SrPd4Ag2 (I4/mmm) / r²SCAN / abs(CQ) for Pd: 78.5 MHz / highest Pd NQR frequency: 21.4 MHz / principal component of the electric field gradient at the silver site: -1.05 ×10²¹ V/m² / (Vxx − Vyy)/Vzz at the Ag site: 0.00
La2TcO6 (P21/c, #14) / HSE / theoretical direct gap Eg^dir: 1.53 eV
B20 nickel monosilicide (P213, #198) / r²SCAN / maximum phonon energy: 50 meV
Cu8Au2Ga (P-1, #2) / r²SCAN / ⟨V_Bader⟩(Cu): 11.6 Å3 / ⟨V_Bader⟩(Au): 18.2 Å3 / ⟨V_Bader⟩(Ga): 12.8 Å3
Sr7Ga16PoTe16Se16 (P2) / HSEsol / theoretical energy gap: 1.90 eV
Nd2AlGe6 (C2/m, #12) / r²SCAN / shear modulus of elasticity: 45.9 GPa / modulus of elasticity: 115 GPa / lateral contraction ratio ν: 0.26 / ρ_calc: 6.54 g/cc / bulk modulus B: 79.3 GPa / universal anisotropic index: 0.45
Sr2MoRhO6 (R-3) / PBEsol+DMFT / theoretical energy gap: 0.00 eV
YMg3Ni2 (C2/m) / r²SCAN / average net Bader charge per Y atom: 1.39 e / average net Bader charge per Mg atom: 0.91 e / average net Bader charge per Ni atom: -2.06 e